DFT results

- ScMo₂O₆ [No. 4]: r²SCAN+U bulk modulus 215 GPa
- EuHg₂ [No. 191]: r2SCAN meta-GGA largest spin moment within a sphere 6.91 μB